TaNb2N3 (P-6m2, #187)
functional: MACE-MPA-0 (machine-learned potential)
unit cell volume: 65.43 Å³
number of formula units Z: 1

Cu2As2O2SSe (P4mm, #99)
functional: r2SCAN+D3(BJ)
unit cell volume: 111.3 Å³
number of atoms in the cell: 8